DFT results

KVO(PO4) [Pna21]
functional: r2SCAN+U
⟨q_Bader⟩(K): 0.89 e
⟨q_Bader⟩(V): 2.25 e
⟨q_Bader⟩(P): 3.88 e
⟨q_Bader⟩(O): -1.40 e

CeZnGeO [P4/nmm]
functional: r2SCAN
⟨q_Bader⟩(Ce): 2.00 e
⟨q_Bader⟩(Zn): 0.17 e
⟨q_Bader⟩(Ge): -0.89 e
⟨q_Bader⟩(O): -1.28 e

Ag4BrClF2 [Pmmn]
functional: r2SCAN
⟨q_Bader⟩(Ag): 0.63 e
⟨q_Bader⟩(Br): -0.48 e
⟨q_Bader⟩(Cl): -0.55 e
⟨q_Bader⟩(F): -0.75 e

VCuSn4 [P4/mcc]
functional: r2SCAN
⟨q_Bader⟩(V): 0.58 e
⟨q_Bader⟩(Cu): -0.16 e
⟨q_Bader⟩(Sn): -0.11 e

SmCoH6 [R-3m]
functional: r2SCAN
⟨q_Bader⟩(Sm): 2.03 e
⟨q_Bader⟩(Co): 0.31 e
⟨q_Bader⟩(H): -0.39 e

K2CuCl2F2 [Cmce]
functional: r2SCAN+U
⟨q_Bader⟩(K): 0.87 e
⟨q_Bader⟩(Cu): 1.24 e
⟨q_Bader⟩(Cl): -0.71 e
⟨q_Bader⟩(F): -0.79 e

Fe4Al3 [I4/mmm]
functional: r2SCAN
⟨q_Bader⟩(Fe): -0.79 e
⟨q_Bader⟩(Al): 1.05 e

K2NaH3 [P-3m1]
functional: r2SCAN
⟨q_Bader⟩(K): 0.77 e
⟨q_Bader⟩(Na): 0.85 e
⟨q_Bader⟩(H): -0.80 e

Y5Sn4 [P6_3/mcm]
functional: r2SCAN
⟨q_Bader⟩(Y): 1.48 e
⟨q_Bader⟩(Sn): -1.85 e

Rb2CrCl5 [P4/mmm]
functional: r2SCAN+U+rVV10
⟨q_Bader⟩(Rb): 0.88 e
⟨q_Bader⟩(Cr): 1.67 e
⟨q_Bader⟩(Cl): -0.69 e

Na2ZnP2O7 [P42/mnm]
functional: r2SCAN
⟨q_Bader⟩(Na): 0.91 e
⟨q_Bader⟩(Zn): 1.40 e
⟨q_Bader⟩(P): 3.86 e
⟨q_Bader⟩(O): -1.56 e

BaMg2Sn4 [Immm]
functional: r2SCAN
⟨q_Bader⟩(Ba): 1.28 e
⟨q_Bader⟩(Mg): 1.49 e
⟨q_Bader⟩(Sn): -1.07 e

Mg8Pt6Sb [R-3]
functional: r2SCAN
⟨q_Bader⟩(Mg): 1.58 e
⟨q_Bader⟩(Pt): -2.17 e
⟨q_Bader⟩(Sb): 0.40 e

Ni4PtCu4 [I4/mmm]
functional: r2SCAN
⟨q_Bader⟩(Ni): 0.08 e
⟨q_Bader⟩(Pt): -0.67 e
⟨q_Bader⟩(Cu): 0.09 e

Ba2PbIrO6 [C2/m]
functional: r2SCAN
⟨q_Bader⟩(Ba): 1.60 e
⟨q_Bader⟩(Pb): 1.43 e
⟨q_Bader⟩(Ir): 2.24 e
⟨q_Bader⟩(O): -1.15 e

Al4Si2O8(OH)F3 [Pc]
functional: r2SCAN
⟨q_Bader⟩(Al): 2.62 e
⟨q_Bader⟩(H): 0.60 e
⟨q_Bader⟩(Si): 3.33 e
⟨q_Bader⟩(O): -1.67 e
⟨q_Bader⟩(F): -0.91 e

YAgZn4 [P6/mmm]
functional: r2SCAN
⟨q_Bader⟩(Y): 1.66 e
⟨q_Bader⟩(Ag): -0.42 e
⟨q_Bader⟩(Zn): -0.31 e

Ca3In4Al2 [C2/m]
functional: r2SCAN
⟨q_Bader⟩(Ca): 1.34 e
⟨q_Bader⟩(In): -1.04 e
⟨q_Bader⟩(Al): 0.07 e

Ti4Nb2Sn3C3 [C2/c]
functional: r2SCAN
⟨q_Bader⟩(Ti): 1.48 e
⟨q_Bader⟩(Nb): 1.27 e
⟨q_Bader⟩(Sn): -0.81 e
⟨q_Bader⟩(C): -2.01 e

La2Au3Zn4Ga [P-4m2]
functional: r2SCAN
⟨q_Bader⟩(La): 1.64 e
⟨q_Bader⟩(Au): -1.19 e
⟨q_Bader⟩(Zn): 0.12 e
⟨q_Bader⟩(Ga): -0.20 e

KIrBeH6 [P312]
functional: r2SCAN
⟨q_Bader⟩(K): 0.84 e
⟨q_Bader⟩(Ir): 0.06 e
⟨q_Bader⟩(Be): 1.69 e
⟨q_Bader⟩(H): -0.43 e

Pd3PtCu12 [P4/mmm]
functional: r2SCAN
⟨q_Bader⟩(Pd): -0.40 e
⟨q_Bader⟩(Pt): -0.69 e
⟨q_Bader⟩(Cu): 0.16 e

CaLa2Cu [P4/mmm]
functional: r2SCAN
⟨q_Bader⟩(Ca): 0.99 e
⟨q_Bader⟩(La): 0.32 e
⟨q_Bader⟩(Cu): -1.63 e

Tl5YTe4 [C2/m]
functional: r2SCAN+rVV10
⟨q_Bader⟩(Tl): 0.39 e
⟨q_Bader⟩(Y): 1.86 e
⟨q_Bader⟩(Te): -0.96 e